1. MgPt$_{9}$Ga$_{2}$ (#123): r2SCAN absorptive part of the interband relative permittivity at 3 eV 16, absorptive part of the interband relative permittivity at 5 eV 5.9
2. La$_{2}$Mg$_{4}$RhAg (#38): r2SCAN absorptive part of the interband relative permittivity at 3 eV 9.4, absorptive part of the interband relative permittivity at 5 eV 4.9
3. Ta$_{2}$Pd$_{9}$Sn (#123): r2SCAN absorptive part of the interband relative permittivity at 3 eV 22, absorptive part of the interband relative permittivity at 5 eV 7.8
4. PdPtAgB (#160): r2SCAN absorptive part of the interband relative permittivity at 3 eV 11, absorptive part of the interband relative permittivity at 5 eV 6.7